Simulation summary

Compound  Space group  Case  Functional  Remark  Result
VZnTeO6  C2/c, No. 15  -  DFT-r2SCAN  -  volume magnetization μ0M 0.12 T
ordered Hf0.5Zr0.5Ge  R-3m, No. 166  -  DFT-r2SCAN  -  n(Hf 5d) per atom summed over filled states 3.0; EF-referenced center of mass of the occupied Hf 5d partial DOS -2.70 eV; n(Zr 4d) per atom summed over filled states 3.0; EF-referenced center of mass of the occupied Zr 4d partial DOS -2.49 eV; n(Ge 4s) per atom summed over filled states 1.3; EF-referenced center of mass of the occupied Ge 4s partial DOS -8.82 eV
In2Pd  Fm-3m, No. 225  -  DFT-PBEsol  -  DOS within ~0.2 eV of EF 0.375 states/eV per atom; average vF 11.69 10⁵ m/s; modulus of rigidity (Hill average) 27.49 GPa; VRH Young's modulus 74.95 GPa; C11 125.1 GPa; C12 74.28 GPa
RaFe2P2O8  P-1, No. 2  -  r2SCAN+U  -  ⟨V_Bader⟩(Ra) 28.1 Å^3; ⟨V_Bader⟩(Fe) 9.1 Å^3; ⟨V_Bader⟩(P) 2.8 Å^3; ⟨V_Bader⟩(O) 14.4 Å^3
AuPdLaCa  F-43m, No. 216  -  DFT-r2SCAN  metallic, and in good metals electrons carry most of the heat  electron thermal conductivity ke at 300 K (WF law) 30 W/mK; B/G 2.98; longitudinal wave speed cL 3.46 km s⁻¹; shear sound velocity 1.67 km s⁻¹; average acoustic velocity 1.87 km s⁻¹; T_Debye 193 K; minimal lattice thermal conductivity (k_min) 0.45 W/mK
Nb3Ag2S5F  P6_3cm, No. 185  carriers: both  HSE06 with spin-orbit coupling where it matters, averaged at 300 K, over all directions  -  ⟨mh*⟩ (HSE06) 0.64 m₀
NiIr  C2/m  -  DFT-r2SCAN  -  plasma frequency 5.57 eV; Fermi-surface rms average of vF 3.68 ×10⁵ m/s; ρλ 6.54 ×10⁻¹⁶ Ω m²; lowest plasma frequency ωp 3.89 eV; ωp,max 6.49 eV; ρ0λ along the best axis 5.34 ×10⁻¹⁶ Ω m²
PtCu2Al  C2/m  (010) surface, 8.3 Å film  DFT-HSE06  doubtful: it includes the strain energy of another functional's geometry  surface energy γ 1.83 J m⁻²
germanium disulfide  P4_2/nmc, No. 137  small electron polaron  r2SCAN+rVV10  no self-trapped carrier was found  trapping energy E_trap 0.00 eV
HfNa2Cl2Br4  C2/m, No. 12  -  DFT-r2SCAN  doubtful  CBM effective mass 1.72 m₀
SrMn2P2O8  P-1, No. 2  -  r2SCAN+U  -  Nv at 300 K 6.9e+20 cm^-3; VB1–VB2 splitting in the spin channel of the VBM 0.00 eV; energy distance to the opposite-spin VBM 0.07 eV
Pt4Sr3Si4  Immm, No. 71  -  DFT-r2SCAN  -  E_form -0.97 eV/atom